Formula & Symmetry & Method & Result \\
\hline
germanium monoarsenide & C2/m & r2SCAN+D4 & unit cell volume (24 atoms) 595.0 Å³ \\
WFe2Ni & I-4m2 & PBEsol & unit cell volume (Z = 2) 92.93 Å³ \\
elemental silicon & - & r²SCAN & unit cell volume 161.0 Å³; number of atoms in the cell 8 \\
Ba$_{4}$Zn & I4/m & r²SCAN & unit cell volume (10 atoms) 510.0 Å³; volume per atom 51.00 Å³ \\